{"compound": "Pt₃Cu₂Hg₃", "space_group": "#99", "method": "DFT-PBEsol", "unit cell volume [Å³]": 129.7, "number of formula units Z": 1}
{"compound": "TeSe₂", "space_group": "#4", "method": "rev-vdW-DF2", "unit cell volume (Z = 2) [Å³]": 179.5}
{"compound": "RhAgCuAl₅", "space_group": "#156", "method": "MACE-MPA-0 (machine-learned potential)", "volume of the unit cell [Å³]": 125.9, "number of formula units Z": 1}
{"compound": "V₃W", "space_group": "#225", "method": "PET-OMAD-S (machine-learned potential)", "volume of the unit cell (Z = 4) [Å³]": 217.8, "volume per atom [Å³]": 13.62}
{"compound": "AlB2-type HfB₂", "method": "DFT-r2SCAN", "unit-cell volume (Z = 1) [Å³]": 29.64}
{"compound": "Sc₉InAl₂", "space_group": "#123", "method": "DFT-r2SCAN", "cell volume V [Å³]": 268.0, "number of formula units Z": 1}
{"compound": "Pd₆AuPt", "space_group": "#123", "method": "EAM (force field)", "conventional cell volume [Å³]": 119.5, "number of atoms in the cell": 8, "volume per atom [Å³]": 14.94}
{"compound": "Bi₃SbTe₆", "space_group": "#6", "method": "r2SCAN+D3(BJ)", "volume of the conventional unit cell [Å³]": 344.6, "number of formula units Z": 1}
{"compound": "YScGaN₃", "space_group": "#44", "method": "DFT-PBEsol", "unit cell volume (12 atoms) [Å³]": 141.5}
{"compound": "Sc₂Pt₈As", "space_group": "#123", "method": "OFR2", "conventional cell volume [Å³]": 174.8, "number of atoms in the cell": 11}
{"compound": "KBeGaBr₄", "space_group": "#11", "method": "r2SCAN+rVV10", "conventional cell volume (Z = 2) [Å³]": 401.4}
{"compound": "Bi₂OSF₂", "space_group": "#26", "method": "r2SCAN+rVV10", "unit cell volume (12 atoms) [Å³]": 204.6}
{"compound": "Hf₃ZrRu₄Sb₄", "space_group": "#215", "method": "DFT (LDA)", "cell volume V [Å³]": 239.9, "number of atoms in the cell": 12, "volume per atom [Å³]": 19.99}
{"compound": "KNa₂NpF₆", "space_group": "#146", "method": "DFT-r2SCAN", "unit cell volume (hexagonal axes) [Å³]": 481.8, "number of atoms in the cell": 30, "volume per atom [Å³]": 16.06}
{"compound": "HgBF₄", "space_group": "#25", "method": "DFT-r2SCAN", "cell volume [Å³]": 182.2, "number of formula units Z": 2}
{"compound": "SnPb3SSe2Te", "space_group": "Pmm2", "method": "PET-OMat-S (machine-learned potential)", "volume of the unit cell (8 atoms) [Å³]": 242.9, "volume per atom [Å³]": 30.37}
{"compound": "BaP₂Cr₂O₈", "space_group": "#1", "method": "PBE+U", "cell volume [Å³]": 199.5, "number of atoms in the cell": 13, "volume per atom [Å³]": 15.35}
{"compound": "HgCl", "space_group": "I4/mmm", "method": "BEEF-vdW", "conventional cell volume [Å³]": 266.5, "number of atoms in the cell": 8}
{"compound": "Ni3SnN", "space_group": "Pm-3m", "method": "optB88-vdW", "volume of the conventional unit cell (Z = 1) [Å³]": 60.55}
{"compound": "Zr6SiP2", "space_group": "P-62m", "method": "DFT-HSE06", "volume of the conventional unit cell (9 atoms) [Å³]": 169.5, "volume per atom [Å³]": 18.83}
{"compound": "La₂Ni₄CuSn₃", "space_group": "#115", "method": "DFT-r2SCAN", "volume of the unit cell [Å³]": 194.1, "number of formula units Z": 1, "volume per atom [Å³]": 19.41}
{"compound": "Cu₂NiSnS₄", "space_group": "#1", "method": "DFT-r2SCAN", "unit cell volume [Å³]": 153.4, "number of formula units Z": 1}
{"compound": "Sb₂O₃", "space_group": "#114", "method": "DFT-r2SCAN", "conventional cell volume [Å³]": 344.1, "number of formula units Z": 4}
{"compound": "Cu₂SnTe₃", "space_group": "#9", "method": "DFT-r2SCAN", "volume of the conventional unit cell (24 atoms) [Å³]": 689.2}